DFT results

Sm$_3$RuGa$_3$ in Cmcm, No. 63 by r2SCAN+rVV10 (remark: 4f moments left out) -> net spin moment 0.00 μB per atom
Ti$_5$Ta$_2$Nb$_2$ in P$\bar{1}$, No. 2 by r2SCAN -> net spin moment 0.00 μB per atom
Ca2As in I4/mmm by HSE06 + spin-orbit coupling -> Seebeck coefficient along a at zero doping and T = 300 K -361 uV/K, Seebeck coefficient along a at zero doping and T = 600 K -210 uV/K, Seebeck coefficient along a at zero doping and T = 900 K -161 uV/K, undoped thermopower at room temperature with ∇T along c 336 uV/K, undoped thermopower at 600 K with ∇T along c 268 uV/K, undoped thermopower at 900 K with ∇T along c 172 uV/K
(10$\bar{1}$0)-oriented WCo surface in P6$_3$/mmc, No. 194, 12.4 Å film by EAM (force field) -> surface energy γ 2.34 J/m²